When the manganese chloride MnCl$_{2}$ (#166) is calculated with r2SCAN+U+rVV10, the net magnetic moment of the monolayer is 5 μB per formula unit, the monolayer thickness t (top to bottom atomic plane) is 2.79 Å, the single-layer strain on separation from the parent crystal is 0.0 %, the interlayer distance in the bulk crystal is 5.81 Å and the shortest interlayer contact is 3.70 Å.